DFT results

FeNbF₆ (P1̄); GW (G₀W₀@r2SCAN); separation of the spin-resolved valence band edges E_v↑ and E_v↓: 2.55 eV; separation of the spin-resolved conduction band edges E_c↑ and E_c↓: 0.59 eV; Z factor at the valence band edge: 0.51; quasi-particle pole strength at the conduction band bottom: 0.63